According to DFT (r2SCAN), PdZrSe2 in P3m1 has a volume of the conventional unit cell (Z = 1) of 88.96 Å³. At the DFT (r2SCAN) level, HfTiInC in P-3m1 shows a volume of the conventional unit cell (Z = 2) of 130.8 Å³. At the PET-OMat-S+D3(BJ) (machine-learned potential) level, ordered CdS0.25Se0.75 in Pmm2 shows a volume of the conventional unit cell (8 atoms) of 222.2 Å³. At the EAM (force field) level, WTiCo8Al2 in P3m1 shows a volume of the conventional unit cell (12 atoms) of 157.9 Å³. At the EAM (force field) level, CoAl7 in P-6m2 (remark: doubtful: it relaxed to a cell whose proportions differ from the given one's by over 8%) shows a volume of the conventional unit cell (8 atoms) of 128.7 Å³. At the rev-vdW-DF2 level, CdSnO2 in P4mm shows a volume of the conventional unit cell of 69.64 Å³ and a number of atoms in the cell of 4. According to DFT (r2SCAN), Ti2VGe2 in P4/mbm has a volume of the conventional unit cell (10 atoms) of 152.8 Å³ and a volume per atom of 15.28 Å³. At the MS2 level, PbTiO3 in P4mm shows a volume of the conventional unit cell of 61.27 Å³ and a number of formula units Z of 1. According to DFT (r2SCAN), LuRh3Pb2 in P-3m1 has a volume of the conventional unit cell (Z = 1) of 110.3 Å³ and a volume per atom of 18.39 Å³. According to BLYP, Ba3Er2P4S16 in Pbcn has a volume of the conventional unit cell (100 atoms) of 2771 Å³. According to DFT (r2SCAN), YNaSn2S4 in P2/m has a volume of the conventional unit cell (8 atoms) of 188.9 Å³. At the DFT (r2SCAN) level, TaNb3S8 in Cmmm shows a volume of the conventional unit cell of 488.6 Å³ and a number of formula units Z of 2. According to DFT (r2SCAN), ZrMn2Fe3P3 in Amm2 has a volume of the conventional unit cell of 236.9 Å³ and a number of formula units Z of 2. According to DFT (r2SCAN), Cd2SnS3 in P21/m has a volume of the conventional unit cell (12 atoms) of 260.1 Å³ and a volume per atom of 21.67 Å³. At the DFT-PBEsol level, La5Ta2O12 in C2/m shows a volume of the conventional unit cell of 579.8 Å³ and a number of atoms in the cell of 38. According to DFT (LDA), Zr2Zn3In in Pmm2 has a volume of the conventional unit cell of 104.3 Å³ and a number of atoms in the cell of 6.